{"formula": "InAl4N2P3", "sg": "R3m", "case": "+3% biaxial strain in the (10-10) plane", "xc": "r2SCAN", "lowest ω_opt(Γ) (< 0 if imaginary) [1/cm]": 62.50}